## P4_2/mnm RuO2 (100) grown on I4/mmm In (001)
r2SCAN+rVV10 results
ideal work of separation (W_sep): 1.74 J m-2
shortest interfacial contact distance: 2.06 Å
interfacial contact potential: 1.65 eV